First-principles data

Sc4AgGa3 (P4/mmm) | DFT-r2SCAN | average interband contribution to Im(ε) in the 800–2500 nm range: 27
TaNb2Rh (Ama2, #40) | DFT-r2SCAN | average interband contribution to Im(ε) in the 800–2500 nm range: 65
Sc2CuAg (Fm-3m) | DFT-r2SCAN | average interband contribution to Im(ε) in the 800–2500 nm range: 18
YRh2Bi2 (Pmmn, #59) | DFT-r2SCAN | average interband contribution to Im(ε) in the 800–2500 nm range: 29
Ca3ScHf2As6 (C2/m, #12) | DFT-r2SCAN | average interband contribution to Im(ε) in the 800–2500 nm range: 11
ZrTaPd4 (Cmmm) | DFT-r2SCAN | average interband contribution to Im(ε) in the 800–2500 nm range: 18
Sc3Ge5 (Fdd2, #43) | DFT-r2SCAN | average interband contribution to Im(ε) in the 800–2500 nm range: 42
NiRhGe2 (Pmn21, #31) | DFT-r2SCAN | average interband contribution to Im(ε) in the 800–2500 nm range: 21
CaMo6Te8 (R-3, #148) | r²SCAN+rVV10 | average interband contribution to Im(ε) in the 800–2500 nm range: 8.2
BaSrCu2Sn4 (Amm2, #38) | DFT-r2SCAN | average interband contribution to Im(ε) in the 800–2500 nm range: 19
LaNiPdGa (P-6m2) | DFT-r2SCAN | average interband contribution to Im(ε) in the 800–2500 nm range: 26
CoPd2Ag (R-3m) | DFT-r2SCAN | average interband contribution to Im(ε) in the 800–2500 nm range: 31
Ca4PtAu3 (Pmm2, #25) | DFT-r2SCAN | average interband contribution to Im(ε) in the 800–2500 nm range: 17
Y3Rh2Ga9 (Immm, #71) | DFT-r2SCAN | average interband contribution to Im(ε) in the 800–2500 nm range: 28
PtZnGa2 (Cmcm) | DFT-r2SCAN | average interband contribution to Im(ε) in the 800–2500 nm range: 37
SrFeCoSi2 (I-4m2, #119) | DFT-r2SCAN | average interband contribution to Im(ε) in the 800–2500 nm range: 21